Q: What does first-order quasi-harmonic phonons in HSE06+D3 (with r2SCAN's k-mesh correction) give for AlGa2Te3 (C2/m, monoclinic)?
A: The Reuss bulk modulus B_R at 300 K (HSE06) is 24.6 GPa, the HSE06 volume at 300 K including vibrational effects is 29.09 Å^3/atom and the fraction of the positive expansion contribution compensated by NTE modes (mode Grüneisen parameter γ_i < 0) at 300 K, calculated with HSE06 is 2 %.